DFT results

Calculations on NaCs₃Te₂ (Cmcm, #63) (temperature: 300) with self-consistent phonons (a learned potential corrected by PBEsol, on DFT's structure as the potential relaxed it when warm) yield a phonon entropy S_ph (300 K, SCPH, PBEsol-corrected machine-learning force field) of 340.8 J/(mol K) and a dynamical stabilization temperature (SCPH, PBEsol-corrected potential) of 0.0 K. With a learned potential, harmonic, at constant volume, on a structure that the potential relaxed and DFT didn't, we obtain for InZn₂CuO₄ (P3̄m1, #164) a constant-volume heat capacity C_V at 298 K (MLIP, harmonic approximation) of 157.6 J/(mol K).